Simulation summary

Q: What does r²SCAN+rVV10 give for Cs$_{2}$Ag$_{2}$Ni(SCN)$_{6}$·2H$_{2}$O in P2$_{1}$/c?
A: The elastic constant C$_{11}$ is 21.8 GPa, the elastic constant C$_{12}$ is 16.6 GPa, the elastic constant C$_{13}$ is 10.8 GPa, the elastic constant C$_{22}$ is 38.5 GPa, the elastic constant C$_{23}$ is 17.4 GPa and the elastic constant C$_{33}$ is 17.7 GPa.

Q: What does r2SCAN meta-GGA give for CrB-type strontium monosilicide?
A: The elastic constant C$_{11}$ is 90.8 GPa, the elastic constant C$_{12}$ is 29.0 GPa, the elastic constant C$_{13}$ is 27.0 GPa, the elastic constant C$_{22}$ is 77.8 GPa, the elastic constant C$_{23}$ is 21.7 GPa and the elastic constant C$_{33}$ is 100 GPa.

Task: estimate the r2SCAN meta-GGA result for Sr$_{2}$Ag$_{7}$Al$_{3}$ in P2/m.
Answer: elastic constant C$_{11}$ 104 GPa, elastic constant C$_{12}$ 50.9 GPa, elastic constant C$_{13}$ 44.1 GPa, elastic constant C$_{22}$ 139 GPa, elastic constant C$_{23}$ 50.7 GPa and elastic constant C$_{33}$ 115 GPa

Task: estimate the r2SCAN meta-GGA result for Ca$_{2}$ScGaS$_{5}$ in Cmc2$_{1}$.
Answer: elastic constant C$_{44}$ 30.0 GPa, elastic constant C$_{55}$ 36.8 GPa and elastic constant C$_{66}$ 34.3 GPa

Task: estimate the r²SCAN+rVV10 result for C$_{10}$H$_{12}$MnN$_{2}$O$_{8}$S$_{2}$ in P2$_{1}$/c.
Answer: elastic constant C$_{46}$ 4.3 GPa

Q: What does r²SCAN+rVV10 give for CaLa$_{3}$P$_{4}$ in Pm$\bar{3}$m?
A: The elastic constant C$_{11}$ is 145 GPa, the elastic constant C$_{12}$ is 33.8 GPa and the elastic constant C$_{44}$ is 23.3 GPa.

Q: What does r2SCAN meta-GGA give for Nd$_{2}$CuGe$_{2}$O$_{8}$ in Cm?
A: The elastic constant C$_{46}$ is -25.2 GPa.

Q: What does r²SCAN+rVV10 give for C$_{2}$H$_{4}$O$_{2}$N$_{2}$ in P2$_{1}$/c?
A: The elastic constant C$_{11}$ is 25.9 GPa, the elastic constant C$_{12}$ is 10.8 GPa, the elastic constant C$_{13}$ is 19.2 GPa, the elastic constant C$_{22}$ is 36.6 GPa, the elastic constant C$_{23}$ is 28.1 GPa and the elastic constant C$_{33}$ is 75.6 GPa.

Task: estimate the r²SCAN+U result for Li$_{2}$VCl$_{4}$ in Cmmm.
Answer: elastic constant C$_{11}$ 45.6 GPa, elastic constant C$_{12}$ 16.2 GPa, elastic constant C$_{13}$ 11.8 GPa, elastic constant C$_{22}$ 47.6 GPa, elastic constant C$_{23}$ 14.8 GPa and elastic constant C$_{33}$ 66.4 GPa

Q: What does r2SCAN meta-GGA give for Mg$_{4}$PdPt$_{5}$ in Pmmm?
A: The elastic constant C$_{44}$ is 81.7 GPa, the elastic constant C$_{55}$ is 53.0 GPa and the elastic constant C$_{66}$ is 85.8 GPa.

Task: estimate the r2SCAN meta-GGA result for Mg$_{4}$Rh$_{7}$P$_{6}$ in Im$\bar{3}$m.
Answer: elastic constant C$_{11}$ 273 GPa, elastic constant C$_{12}$ 114 GPa and elastic constant C$_{44}$ 84.2 GPa

Task: estimate the r2SCAN meta-GGA result for Cs$_{2}$KMn(CN)$_{6}$ in P2$_{1}$/c.
Answer: elastic constant C$_{46}$ -0.6 GPa

Task: estimate the r²SCAN+U result for vanadyl molybdate in Cm.
Answer: elastic constant C$_{44}$ 47.9 GPa, elastic constant C$_{55}$ 51.1 GPa, elastic constant C$_{66}$ 55.7 GPa, elastic constant C$_{15}$ -33.2 GPa, elastic constant C$_{25}$ 11.6 GPa and elastic constant C$_{35}$ -33.5 GPa

Q: What does r2SCAN meta-GGA give for Ho$_{5}$Re$_{2}$O$_{12}$ in C2/m?
A: The elastic constant C$_{44}$ is 63.8 GPa, the elastic constant C$_{55}$ is 86.9 GPa, the elastic constant C$_{66}$ is 65.2 GPa, the elastic constant C$_{15}$ is 1.7 GPa, the elastic constant C$_{25}$ is 4.6 GPa and the elastic constant C$_{35}$ is -12.0 GPa.

Q: What does r²SCAN+rVV10 give for Ba4In2Se2S5 in P4/mbm?
A: The elastic constant C$_{11}$ is 60.6 GPa, the elastic constant C$_{12}$ is 27.5 GPa, the elastic constant C$_{13}$ is 22.6 GPa, the elastic constant C$_{33}$ is 83.0 GPa, the elastic constant C$_{44}$ is 14.8 GPa and the elastic constant C$_{66}$ is 25.2 GPa.

Task: estimate the r²SCAN+U+rVV10 result for nickel tetrachloroaluminate in C2/c.
Answer: elastic constant C$_{46}$ -3.9 GPa

Q: What does r2SCAN meta-GGA give for Mg$_{3}$Ti$_{2}$O$_{7}$ in Cmc2$_{1}$?
A: The elastic constant C$_{44}$ is 60.8 GPa, the elastic constant C$_{55}$ is 83.1 GPa and the elastic constant C$_{66}$ is 107 GPa.

Q: What does r2SCAN meta-GGA give for BaCu$_{2}$O$_{3}$ in Cmmm?
A: The elastic constant C$_{11}$ is 230 GPa, the elastic constant C$_{12}$ is 116 GPa, the elastic constant C$_{13}$ is 39.8 GPa, the elastic constant C$_{22}$ is 263 GPa, the elastic constant C$_{23}$ is 47.5 GPa and the elastic constant C$_{33}$ is 104 GPa.

Q: What does r2SCAN meta-GGA give for C₂La₂Mn in C2/m?
A: The elastic constant C$_{11}$ is 146 GPa, the elastic constant C$_{12}$ is 46.1 GPa, the elastic constant C$_{13}$ is 47.3 GPa, the elastic constant C$_{22}$ is 187 GPa, the elastic constant C$_{23}$ is 37.2 GPa and the elastic constant C$_{33}$ is 123 GPa.

Task: estimate the r2SCAN meta-GGA result for PdCu$_{4}$ in P4$_{2}$/m.
Answer: elastic constant C$_{16}$ -24.1 GPa

Task: estimate the r2SCAN meta-GGA result for ZrCoPt$_{2}$ in P4/mmm.
Answer: elastic constant C$_{11}$ 304 GPa, elastic constant C$_{12}$ 151 GPa, elastic constant C$_{13}$ 151 GPa, elastic constant C$_{33}$ 361 GPa, elastic constant C$_{44}$ 114 GPa and elastic constant C$_{66}$ 154 GPa

Task: estimate the r2SCAN meta-GGA result for Zr$_{10}$GaSb$_{6}$ in P$\bar{3}$1m.
Answer: elastic constant C$_{11}$ 219 GPa, elastic constant C$_{12}$ 86.4 GPa, elastic constant C$_{13}$ 57.2 GPa, elastic constant C$_{33}$ 233 GPa, elastic constant C$_{44}$ 51.3 GPa and elastic constant C$_{15}$ 16.0 GPa

Q: What does r2SCAN meta-GGA give for CaAgGa2 in Pnma?
A: The elastic constant C$_{11}$ is 104 GPa, the elastic constant C$_{12}$ is 48.2 GPa, the elastic constant C$_{13}$ is 41.0 GPa, the elastic constant C$_{22}$ is 114 GPa, the elastic constant C$_{23}$ is 42.6 GPa and the elastic constant C$_{33}$ is 113 GPa.

Task: estimate the r²SCAN+rVV10 result for C22H24Er2O16 in P-1.
Answer: elastic constant C$_{44}$ 9.9 GPa, elastic constant C$_{55}$ 5.4 GPa, elastic constant C$_{66}$ 5.6 GPa, elastic constant C$_{14}$ 2.0 GPa, elastic constant C$_{15}$ 0.5 GPa and elastic constant C$_{16}$ 1.2 GPa

Task: estimate the r2SCAN meta-GGA result for CaVO(AsO$_{4}$) in P2$_{1}$.
Answer: elastic constant C$_{46}$ -1.2 GPa

Task: estimate the r2SCAN meta-GGA result for Y$_{5}$Ru$_{2}$ in C2/c.
Answer: elastic constant C$_{11}$ 93.0 GPa, elastic constant C$_{12}$ 40.3 GPa, elastic constant C$_{13}$ 45.9 GPa, elastic constant C$_{22}$ 92.1 GPa, elastic constant C$_{23}$ 53.1 GPa and elastic constant C$_{33}$ 98.9 GPa

Q: What does r2SCAN meta-GGA give for Co7NiP4 in Pm?
A: The elastic constant C$_{44}$ is 106 GPa, the elastic constant C$_{55}$ is 90.7 GPa, the elastic constant C$_{66}$ is 105 GPa, the elastic constant C$_{15}$ is 6.5 GPa, the elastic constant C$_{25}$ is -2.6 GPa and the elastic constant C$_{35}$ is -2.2 GPa.

Task: estimate the r²SCAN+rVV10 result for Bi$_{3}$MnSe$_{6}$ in R3.
Answer: elastic constant C$_{11}$ 70.9 GPa, elastic constant C$_{12}$ 51.9 GPa, elastic constant C$_{13}$ 44.0 GPa, elastic constant C$_{33}$ 66.8 GPa, elastic constant C$_{44}$ 13.4 GPa and elastic constant C$_{14}$ 1.6 GPa

Q: What does r2SCAN meta-GGA give for KLiTmF$_{5}$ in P2$_{1}$/c?
A: The elastic constant C$_{46}$ is 0.0 GPa.

Task: estimate the r2SCAN meta-GGA result for V$_{4}$Fe$_{5}$Al in P4/mmm.
Answer: elastic constant C$_{11}$ 217 GPa, elastic constant C$_{12}$ 41.9 GPa, elastic constant C$_{13}$ 52.9 GPa, elastic constant C$_{33}$ 282 GPa, elastic constant C$_{44}$ 107 GPa and elastic constant C$_{66}$ 117 GPa

Task: estimate the r2SCAN meta-GGA result for FeRhPt$_{6}$ in P4/mmm.
Answer: elastic constant C$_{11}$ 397 GPa, elastic constant C$_{12}$ 156 GPa, elastic constant C$_{13}$ 209 GPa, elastic constant C$_{33}$ 337 GPa, elastic constant C$_{44}$ 115 GPa and elastic constant C$_{66}$ 64.3 GPa

Q: What does r2SCAN meta-GGA give for VIrGe in F-43m?
A: The elastic constant C$_{11}$ is 277 GPa, the elastic constant C$_{12}$ is 169 GPa and the elastic constant C$_{44}$ is 91.3 GPa.